{"compound": "MgZnS2", "space_group": "I-42d", "method": "DFT-HSE06", "computed band gap [eV]": 3.88}
{"compound": "K2Co3S4", "space_group": "Fmmm, No. 69", "method": "DFT-r2SCAN", "electron density of states mass [m_e]": 1.4, "effective density of conduction states at 300 K [per cm³]": 4.1e+19, "distance to the next conduction band of its spin [eV]": 0.38, "distance to the conduction bottom of the other spin [eV]": 0.13, "hole mass [m_e]": 6.6, "hole density of states mass [m_e]": 7.6}
{"compound": "CdSn4Se5", "space_group": "I4/mmm", "method": "DFT-HSE06", "remark": "doubtful", "computed smallest direct gap [eV]": 0.610}
{"compound": "SrAcNiO4", "space_group": "I4mm", "method": "DFT-HSE06", "computed gap of one spin [eV]": 3.55}
{"compound": "KEuCu2F8", "space_group": "I422, No. 97", "method": "DFT-r2SCAN", "site moments (Eu) [μB]": 5.96, "site moments (Cu) [μB]": 0.75, "site moments (F) [μB]": 0.05}
{"compound": "Y4HfCo5", "space_group": "P4/mmm, No. 123", "method": "DFT-r2SCAN", "states at the Fermi level [per eV per atom]": 0.41}
{"compound": "AgIn2AsS2", "space_group": "I-4m2, No. 119", "system": "As antisite on the S site (AsS), under the most favorable growth conditions for the defect", "method": "r2SCAN+rVV10 with HSE06 band edges", "remark": "further charges may be stable", "formation energy with Fermi level at valence band top (charge 0) [eV]": 0.62, "formation energy with Fermi level at valence band top (charge -1) [eV]": 1.46}
{"compound": "SrCa4O5", "space_group": "C2/m, No. 12", "system": "+0.8% isotropic strain within the (001) plane", "method": "HISS", "computed band gap [eV]": 5.97}
{"compound": "Hf4InSnC2", "space_group": "P-6m2, No. 187", "method": "DFT-r2SCAN", "field gradient Vzz (In) [×10²¹ V/m²]": -25.4, "field gradient's asymmetry (In)": 0.00, "quadrupole coupling size (In) [MHz]": 474, "highest NQR line (In) [MHz]": 79.0, "field gradient Vzz (Sn) [×10²¹ V/m²]": -29.3, "field gradient's asymmetry (Sn)": 0.00}
{"compound": "ScGa3/6H-SiC(0001)", "method": "DFT-r2SCAN", "interface energy [J/m²]": 1.33}
{"compound": "LaNb2N4", "space_group": "Cmcm, No. 63", "method": "DFT-r2SCAN", "volume [Å³/atom]": 12.5}
{"compound": "Sc3Bi2", "space_group": "R-3m, No. 166", "method": "DFT-r2SCAN", "volume [Å³/atom]": 27.2}
{"compound": "Cs3Ag2PdCl9", "space_group": "P-3m1, No. 164", "method": "r2SCAN+rVV10", "mean Bader charge (Cs) [e]": 0.87, "mean Bader charge (Ag) [e]": 0.77, "mean Bader charge (Pd) [e]": 0.90, "mean Bader charge (Cl) [e]": -0.56}
{"compound": "Pd6Cu5In", "space_group": "Cmmm, No. 65", "method": "DFT-r2SCAN", "reflectance (450 nm) [%]": 55, "reflectance (550 nm) [%]": 61, "reflectance (633 nm) [%]": 65, "reflectance (650 nm) [%]": 65}
{"compound": "BaIrSiO6", "space_group": "P312, No. 149", "system": "+6.75% shear deformation between [0001] and [11-20]", "method": "r2SCAN+rVV10", "density of states within about 0.2 eV of the Fermi level [states/eV per atom]": 0.188, "spin polarisation near the Fermi level [%]": 63.94, "largest spin moment on one atom [μB]": 1.528}
{"compound": "K2NpBr6", "space_group": "P-31m, No. 162", "method": "r2SCAN+rVV10", "energy of formation [eV/atom]": -1.80}